formula & space group & method & result \\
\hline
Fe3Sn & P63/mmc & PET-OMat-S (machine-learned potential) & conventional cell volume (Z = 2) 111.2 Å³; volume per atom 13.90 Å³ \\
ZnV2O4 & Fd-3m & r2SCAN meta-GGA & conventional cell volume (Z = 8) 583.5 Å³; volume per atom 10.42 Å³ \\
Li$_4$Ra$_3$P$_4$ & #71 & r2SCAN meta-GGA & conventional cell volume 537.2 Å³; number of atoms in the cell 22; volume per atom 24.42 Å³ \\
lanthanum platinum borocarbide & #139 & DFT (PBE) & conventional cell volume (Z = 2) 164.3 Å³ \\